Computed values

When Ba3TiIr2O9 [P63/mmc] is calculated with r2SCAN, the unit cell volume (30 atoms) is 402.0 Å³.

When hexagonal cesium magnesium trichloride [P63/mmc] is calculated with vdW-DF-cx, the unit cell volume is 277.6 Å³, the number of atoms in the cell is 10 and the volume per atom is 27.76 Å³.

When hafnium sesquioxide (Hf2O3) [C2/m] is calculated with r²SCAN+D3(BJ), the unit cell volume is 254.8 Å³, the number of atoms in the cell is 20 and the volume per atom is 12.74 Å³.

We ran r2SCAN on Ti2Ta2NbVSi12 [C2] and found that its unit cell volume (Z = 2) is 504.1 Å³.